DFT results

| Crystal | Space group | Case | Functional | Mean transverse normal strain [%] |
|---|---|---|---|---|
| ordered Mg0.4Hg0.2Zn0.4Se | R3m | +3% uniaxial deformation along [11-20] | HSE06 hybrid DFT | -0.967 |
| B2AsSb | P-4m2 | -1.5% uniaxial deformation along [001] | r2SCAN meta-GGA | 0.336 |
| Hf3Zn2In | P4/mmm | +1% uniaxial deformation along [001] | r2SCAN meta-GGA | -0.366 |